[r²SCAN] tetragonal copper cadmium germanium selenide, (001) in-plane biaxial strain of -3.6%: softest optical mode frequency at q = 0 (negative if unstable) = 45.36 cm-1